DFT results

- monoclinic SnPdNi (P2_1/m): r2SCAN intraband plasma frequency 4.25 eV, RMS Fermi velocity 5.00 ×10⁵ m/s, ρλ 15.7 ×10⁻¹⁶ Ω m², minimum unscreened plasma frequency 3.63 eV, ħω_p (max) 5.20 eV, best-axis ρλ 11.8 ×10⁻¹⁶ Ω m²
- monoclinic Bi2Pt2Ba (P2_1/m): r2SCAN+rVV10 intraband plasma frequency 3.82 eV, RMS Fermi velocity 5.40 ×10⁵ m/s, ρλ 19.3 ×10⁻¹⁶ Ω m², minimum unscreened plasma frequency 2.54 eV, ħω_p (max) 4.32 eV, best-axis ρλ 14.9 ×10⁻¹⁶ Ω m²
- monoclinic Ag4Pd3Sc2 (C2/m): r2SCAN intraband plasma frequency 4.31 eV, RMS Fermi velocity 4.97 ×10⁵ m/s, ρλ 14.1 ×10⁻¹⁶ Ω m², minimum unscreened plasma frequency 4.15 eV, ħω_p (max) 4.45 eV, best-axis ρλ 13.6 ×10⁻¹⁶ Ω m²
- Fe4CoAl (P4/mmm): r2SCAN intraband plasma frequency 5.28 eV, RMS Fermi velocity 4.52 ×10⁵ m/s, ρλ 11.1 ×10⁻¹⁶ Ω m², minimum unscreened plasma frequency 5.26 eV, ħω_p (max) 5.31 eV, best-axis ρλ 10.8 ×10⁻¹⁶ Ω m²
- V3IrPt2 (Imma): r2SCAN intraband plasma frequency 3.95 eV, RMS Fermi velocity 3.74 ×10⁵ m/s, ρλ 12.8 ×10⁻¹⁶ Ω m², minimum unscreened plasma frequency 3.12 eV, ħω_p (max) 4.49 eV, best-axis ρλ 9.61 ×10⁻¹⁶ Ω m²
- tetragonal AgPdTiHf (P4mm): r2SCAN intraband plasma frequency 3.46 eV, RMS Fermi velocity 3.88 ×10⁵ m/s, ρλ 17.6 ×10⁻¹⁶ Ω m², minimum unscreened plasma frequency 3.01 eV, ħω_p (max) 3.67 eV, best-axis ρλ 16.5 ×10⁻¹⁶ Ω m²
- cubic ZnNi6Y12 (Im-3): r2SCAN intraband plasma frequency 1.43 eV, RMS Fermi velocity 1.35 ×10⁵ m/s, ρλ 35.4 ×10⁻¹⁶ Ω m², spin polarization of the current -7 %
- hexagonal RuCoTa (P6_3/mmc): r2SCAN intraband plasma frequency 3.94 eV, RMS Fermi velocity 3.64 ×10⁵ m/s, ρλ 13.4 ×10⁻¹⁶ Ω m², minimum unscreened plasma frequency 3.72 eV, ħω_p (max) 4.33 eV, best-axis ρλ 12.6 ×10⁻¹⁶ Ω m²
- monoclinic CuPd2Y3 (P2_1/m): r2SCAN intraband plasma frequency 2.89 eV, RMS Fermi velocity 3.11 ×10⁵ m/s, ρλ 19.8 ×10⁻¹⁶ Ω m², minimum unscreened plasma frequency 2.48 eV, ħω_p (max) 3.35 eV, best-axis ρλ 15.2 ×10⁻¹⁶ Ω m²
- monoclinic CaBa5 (C2/m): r2SCAN intraband plasma frequency 1.64 eV, RMS Fermi velocity 3.15 ×10⁵ m/s, ρλ 62.1 ×10⁻¹⁶ Ω m², minimum unscreened plasma frequency 1.31 eV, ħω_p (max) 1.85 eV, best-axis ρλ 48.4 ×10⁻¹⁶ Ω m²
- monoclinic RhAlCa2O6 (C2/m): r2SCAN intraband plasma frequency 1.99 eV, RMS Fermi velocity 2.21 ×10⁵ m/s, ρλ 29.6 ×10⁻¹⁶ Ω m², minimum unscreened plasma frequency 1.78 eV, ħω_p (max) 2.16 eV, best-axis ρλ 26.5 ×10⁻¹⁶ Ω m²
- tetragonal Pt3Mg2Sc (P4/mmm): r2SCAN intraband plasma frequency 6.19 eV, RMS Fermi velocity 9.23 ×10⁵ m/s, ρλ 12.3 ×10⁻¹⁶ Ω m², minimum unscreened plasma frequency 4.27 eV, ħω_p (max) 6.96 eV, best-axis ρλ 10.2 ×10⁻¹⁶ Ω m²
- cubic CuBaGe (P2_13): r2SCAN intraband plasma frequency 1.84 eV, RMS Fermi velocity 2.82 ×10⁵ m/s, ρλ 44.3 ×10⁻¹⁶ Ω m²
- monoclinic Pt5Ge (C2/m): r2SCAN intraband plasma frequency 4.66 eV, RMS Fermi velocity 4.35 ×10⁵ m/s, ρλ 11.1 ×10⁻¹⁶ Ω m², minimum unscreened plasma frequency 3.43 eV, ħω_p (max) 5.73 eV, best-axis ρλ 7.79 ×10⁻¹⁶ Ω m²
- tetragonal SnNi8 (I4/mmm): r2SCAN intraband plasma frequency 5.11 eV, RMS Fermi velocity 3.39 ×10⁵ m/s, ρλ 8.11 ×10⁻¹⁶ Ω m², minimum unscreened plasma frequency 5.09 eV, ħω_p (max) 5.12 eV, best-axis ρλ 7.66 ×10⁻¹⁶ Ω m²
- YMgSn (I4/mmm): r2SCAN intraband plasma frequency 2.95 eV, RMS Fermi velocity 5.07 ×10⁵ m/s, ρλ 29.9 ×10⁻¹⁶ Ω m², minimum unscreened plasma frequency 2.05 eV, ħω_p (max) 3.31 eV, best-axis ρλ 24.2 ×10⁻¹⁶ Ω m²